First-principles data

* amorphous SiO2, interstitial Fe, mean over sites: DFT-HSE06 (remark: this method missed its lab check; a learned potential made the glass; HSE06 spreads holes too much in silica) ε_vert(+2→+1) − E_VBM 4.17 eV, vertical defect level below E_c, charge state +2 to +1 3.32 eV, ε_vert(+1→+2) − E_VBM 1.59 eV, vertical defect level below E_c, charge state +1 to +2 5.90 eV, ε_vert(+1→0) − E_VBM 6.71 eV, vertical defect level below E_c, charge state +1 to 0 0.78 eV
* a-Hf₁₈.₁₈La₁₈.₁₈O₆₃.₆₄, Y(La), mean of the individual site values: DFT-HSE06 (remark: this method missed its lab check; a learned potential made the glass; only 3 of 6 sites gave a value) ε_vert(+1→0) − E_VBM 2.23 eV, vertical defect level below E_c, charge state +1 to 0 3.10 eV
* a-Al₂₅Hf₁₂.₅O₆₂.₅, Nb(Al), mean of the individual site values: DFT-HSE06 (remark: this method missed its lab check; a learned potential made the glass) ε_vert(0→+1) − E_VBM 2.79 eV, vertical defect level below E_c, charge state 0 to +1 2.94 eV, ε_vert(-1→0) − E_VBM 3.50 eV, vertical defect level below E_c, charge state -1 to 0 2.23 eV